Computed values

We ran HSE06+SOC on hole carriers in α-AgSbS2 [C2/c, no. 15] and found that its thermoelectric power (TEP) at 600 K with doping of 1e+18 per cubic centimetre is 743 μV K⁻¹, its thermoelectric power (TEP) at 600 K with doping of 1e+19 per cubic centimetre is 545 μV K⁻¹, its thermoelectric power (TEP) at 600 K with doping of 1e+20 per cubic centimetre is 347 μV K⁻¹ and its thermoelectric power (TEP) at 600 K with doping of 1e+21 per cubic centimetre is 155 μV K⁻¹.